First-principles data

| compound | space group | functional | result |
|---|---|---|---|
| Mg$_{3}$Al$_{2}$Se$_{6}$ | R3, no. 146 | r2SCAN+rVV10 | theoretical band gap 2.74 eV |
| NaTlS$_{2}$ | R$\bar{3}$m, no. 166 | DFT (r2SCAN) | vibrational free energy (50 K) 27 meV/atom; vibrational free energy (100 K) 22 meV/atom; vibrational free energy (200 K) 0.0 meV/atom; vibrational free energy (298 K) -33 meV/atom; vibrational free energy (600 K) -177 meV/atom; vibrational free energy (1000 K) -429 meV/atom |